Q: What does r2SCAN give for tetragonal Ge1 Pt1 Sr1 Zn2 (space group I4mm)?
A: The unit-cell volume (Z = 2) is 198.5 Å³ and the volume per atom is 19.85 Å³.

Task: estimate the GFN1-xTB (tight binding) result for tetragonal Al4 As1 P2 Sb1 (space group I-4).
Answer: volume of the unit cell 353.7 Å³ and number of formula units Z 2

Task: estimate the HSE06 result for tetragonal As1 Ba2 Rb2 Sb1 (space group P4mm).
Answer: cell volume V 287.8 Å³ and number of formula units Z 1

Q: What does r2SCAN give for hexagonal Mg3 Sc1 (space group P63/mmc)?
A: The cell volume (8 atoms) is 182.5 Å³.

Q: What does MACE-MPA-0 (machine-learned potential) give for tetragonal Ge1 O4 Si1 (space group P-421m)?
A: The cell volume is 106.4 Å³ and the number of atoms in the cell is 12.

Task: estimate the LC-ωPBE result for GaAl3SbPAs2 (space group Amm2).
Answer: unit cell volume 365.8 Å³ and number of formula units Z 2

Task: estimate the r2SCAN result for cubic Ga1 Hf1 Ni2 (space group Fm-3m).
Answer: cell volume V (16 atoms) 217.8 Å³

Task: estimate the r2SCAN+rVV10 result for rhombohedral Si2O3 (disilicon trioxide) (space group R-3).
Answer: conventional cell volume (hexagonal axes, 30 atoms) 456.6 Å³ and volume per atom 15.22 Å³

Task: estimate the PBEsol result for rhombohedral Ga3 Se2 (space group R-3m).
Answer: unit-cell volume (hexagonal axes, 15 atoms) 306.8 Å³

Q: What does PBEsol give for monoclinic Al2 Ga2 Sb2 Sn1 Te1 (space group C2)?
A: The conventional cell volume is 469.5 Å³ and the number of formula units Z is 2.

Task: estimate the LDA result for B2 PdZn (space group Pm-3m).
Answer: cell volume 26.69 Å³ and number of atoms in the cell 2

Task: estimate the HISS result for hexagonal Cr3 Nb4 (space group P6/mmm).
Answer: unit-cell volume 105.8 Å³ and number of atoms in the cell 7